| formula | space group | system | functional | result |
|---|---|---|---|---|
| TaSi | #71 | - | r²SCAN | CIE 1976 lightness 76; CIELAB a* 2; CIE b* 2; chroma C* 3 |
| InTh₂ | #140 | - | r²SCAN | thorium electric field gradient (Vzz) -37.2 ×10²¹ V/m²; EFG asymmetry parameter η at the Th site 0.38; absolute value of the nuclear quadrupole coupling constant of thorium 2794 MHz; max. NQR freq. (Th) 816 MHz; indium electric field gradient (Vzz) 11.1 ×10²¹ V/m²; EFG asymmetry parameter η at the In site 0.00 |
| MnTe | P63mc | on the lattice of CdTe | LDA | lowest q = 0 optical phonon frequency ν_opt (minus sign if imaginary) 44.32 1/cm |
| aluminum monosulfide | #166 | - | r²SCAN+rVV10 | formation enthalpy -1.00 eV/atom |
| Ga₃ZnAu₄Ba₂ | #115 | - | r²SCAN | barium electric field gradient (Vzz) 2.53 ×10²¹ V/m²; EFG asymmetry parameter η at the Ba site 0.47; absolute value of the nuclear quadrupole coupling constant of barium 14.4 MHz; max. NQR freq. (Ba) 7.48 MHz; zinc electric field gradient (Vzz) 4.81 ×10²¹ V/m²; EFG asymmetry parameter η at the Zn site 0.00 |
| Ag2ZnSnSTe3 | Cm | +2% biaxial strain in the (001) plane | HSE | calculated electronic band gap 0.44 eV |
| Re₄V₅ | #139 | - | r²SCAN | bare conduction-electron plasma energy Ep 5.76 eV; minimum principal-axis bare plasma energy ħω_p,min 5.61 eV; lowest plasmon energy ħω_pl 15.93 eV; solar absorptance at zero transmittance 39 %; luminous transmittance T_lum for a 10 nm thin film 17 %; spectral width of the indefinite-permittivity range 0.00 eV |
| RhIn3 | P42/mnm | - | HSE06 + SOC | intrinsic a-axis conductivity normalised by the relaxation time τ at 300 K 140 ×10¹⁸ per Ω m s; intrinsic a-axis conductivity normalised by the relaxation time τ at 600 K 140 ×10¹⁸ per Ω m s; intrinsic a-axis conductivity normalised by the relaxation time τ at 900 K 140 ×10¹⁸ per Ω m s; σcc/τ at zero doping and T = 300 K 190 ×10¹⁸ per Ω m s; σcc/τ at zero doping and T = 600 K 190 ×10¹⁸ per Ω m s; σcc/τ at zero doping and T = 900 K 180 ×10¹⁸ per Ω m s |